We ran DFT-r2SCAN on WAlGe (#107) and found that its width of the hyperbolic frequency range is 0.08 eV and its avg. Im ε_inter for λ from 800 to 2500 nm is 19.

When ThCo2Si2 (#139) is calculated with DFT-r2SCAN, the L* value is 70, the a* (CIELAB colour) is -1, the CIE b* is -1 and the C* value in CIELAB color space is 2.

When C6H18Si2Te (#15) is calculated with r²SCAN+rVV10 shifted to the HSE06 gap, the principal index of refraction at λ = 589 nm with vibration direction 28° from c is 1.67, the index of refraction along b at a wavelength of 589 nm is 1.74 and the refractive index at 589 nm in a direction 14° from the a axis is 1.79.

We ran DFT-r2SCAN on La4CoRu3Si4 (#115) and found that its cobalt electric field gradient (V_zz) is -6.62 ×10²¹ V/m², its quadrupole asymmetry parameter for cobalt is 0.00, its Co quadrupolar coupling magnitude is 67.2 MHz and its max. NQR freq. (Co) is 14.4 MHz.

When BaNpO4(OH)·H2O (#2) is calculated with DFT-r2SCAN, the static ε_r is 9.

We ran DFT-r2SCAN on BeMg2O3 (#44) and found that its formation energy is -2.8 eV/atom.

We ran r²SCAN+rVV10 on C22H34Al2N2 (#2) and found that its nitrogen electric field gradient (V_zz) is -5.46 ×10²¹ V/m², its quadrupole asymmetry parameter for nitrogen is 0.18, its N quadrupolar coupling magnitude is 2.70 MHz, its max. NQR freq. (N) is 2.14 MHz, its aluminum electric field gradient (V_zz) is 6.30 ×10²¹ V/m² and its quadrupole asymmetry parameter for aluminum is 0.08.

We ran r²SCAN with HSE06 band edges on Be_B in Mg2(BO3)F (#62) (in the growth that favours it most) and found that its midgap formation energy is 0.78 eV.